At the r²SCAN+rVV10 level, LaSb2O4I (P4/mmm, tetragonal) shows a unit cell volume (8 atoms) of 145.1 Å³. According to r²SCAN+U, Sr3Mn2O6 (R-3c) has a unit cell volume (hexagonal axes, Z = 6) of 876.5 Å³. According to N12, Nb2AuAl3 (R-3m, rhombohedral) has a unit cell volume (hexagonal axes, Z = 3) of 281.1 Å³ and a volume per atom of 15.62 Å³. At the DFT (r2SCAN) level, RbMg(CO3)F (P-62m, hexagonal) shows a unit cell volume (21 atoms) of 277.0 Å³.